Calculated properties

With r2SCAN meta-GGA, we obtain for BaSr2Al3Si3H3 in R3 (remark: doubtful: it includes the strain energy of another functional's geometry) an energy of mixing ΔE_mix (reference states: SrAlSiH and BaAlSiH, both in space group P3m1) of 3.495 meV per atom.